With CHGNet 0.3.0 (machine-learned potential), we obtain for Zr$_3$Co$_2$Ga$_3$ (P$\bar{6}$2m) a unit cell volume (8 atoms) of 138.4 Å³. With AM05, we obtain for TiCo$_2$Si (Fm$\bar{3}$m) a unit cell volume (16 atoms) of 182.2 Å³. With DFT-LDA, we obtain for Ti2CS2 (I4/mmm) a unit cell volume (Z = 2) of 161.4 Å³ and a volume per atom of 16.14 Å³. Calculations on ScGaN$_2$ (P3m1) with r2SCAN meta-GGA yield a unit cell volume of 51.87 Å³ and a number of formula units Z of 1. Calculations on CdBe$_3$SeTe$_3$ (Amm2) with r2SCAN+SOC yield a unit cell volume of 386.4 Å³, a number of atoms in the cell of 16 and a volume per atom of 24.15 Å³. With DFT (PBEsol), we obtain for Cs$_2$AcLaSeS$_3$ (Pm) a unit cell volume (Z = 1) of 268.0 Å³. With DFT-LDA, we obtain for SiGe$_5$C$_4$ (Cm) a unit cell volume of 262.0 Å³ and a number of atoms in the cell of 20. With r2SCAN+rVV10, we obtain for Cs$_6$AuSbPo (Imm2) a unit cell volume of 1032 Å³ and a number of atoms in the cell of 18. With r2SCAN meta-GGA, we obtain for SrCu2 (Imma) a unit cell volume of 247.9 Å³ and a number of atoms in the cell of 12. Calculations on B$_3$N$_2$P (Imm2) with DFT-LDA yield a unit cell volume of 90.10 Å³, a number of formula units Z of 2 and a volume per atom of 7.508 Å³. Calculations on defect chalcopyrite CdGa2S4 (I-4) with r2SCAN+rVV10 yield a unit cell volume of 313.2 Å³ and a number of atoms in the cell of 14. Calculations on MgBi2O6 (Pmn21) with DFT (PBEsol) yield a unit cell volume of 240.5 Å³ and a number of atoms in the cell of 18. With r2SCAN meta-GGA, we obtain for Cs$_2$GeF$_6$ (Fm$\bar{3}$m) a unit cell volume of 715.6 Å³ and a number of formula units Z of 4. With r2SCAN meta-GGA, we obtain for NiAs-type PtBi (P63/mmc) a unit cell volume (4 atoms) of 92.04 Å³. With DFT (PBEsol), we obtain for ScSbLa$_2$O$_6$ (R3) a unit cell volume (hexagonal axes) of 850.0 Å³, a number of formula units Z of 6 and a volume per atom of 14.17 Å³. Calculations on AgHg$_2$GaSe$_4$ (I$\bar{4}$2m) with DFT-LDA yield a unit cell volume of 418.6 Å³, a number of formula units Z of 2 and a volume per atom of 26.16 Å³. With r2SCAN meta-GGA, we obtain for tetragonal Heusler Rh$_2$MnSb a unit cell volume of 122.3 Å³ and a number of atoms in the cell of 8. Calculations on CrRh$_3$ (I4/mmm) with MACE-MPA-0 (machine-learned potential) yield a unit cell volume of 110.4 Å³ and a number of atoms in the cell of 8. Calculations on Hf4AlSi4 (C2/m) with r2SCAN meta-GGA yield a unit cell volume (18 atoms) of 301.3 Å³ and a volume per atom of 16.74 Å³. Calculations on EuPtSi (P213) with DFT (PBE) yield a unit cell volume (12 atoms) of 266.9 Å³. With PET-MAD-S 1.6+D3(BJ) (machine-learned potential), we obtain for H$_8$P$_2$ClF (F$\bar{4}$3m) a unit cell volume (Z = 4) of 513.0 Å³. With DFT-LDA, we obtain for In$_3$AlSb$_4$ (Pmmm) a unit cell volume of 206.0 Å³ and a number of formula units Z of 1. With r2SCAN meta-GGA, we obtain for Ca$_2$AlTaO$_6$ (P2$_1$/c) a unit cell volume of 221.2 Å³ and a number of atoms in the cell of 20. With DFT (PBEsol), we obtain for Pt$_3$Cu$_3$Al$_2$ (Pmmm) a unit cell volume of 106.2 Å³ and a number of atoms in the cell of 8.